Computed values

HSE predicts that La2InTe in Pmmm (remark: doubtful: it includes the strain energy of another functional's geometry) has a relative energy E_rel (reference: Cmcm structure) of 99.42 meV atom⁻¹.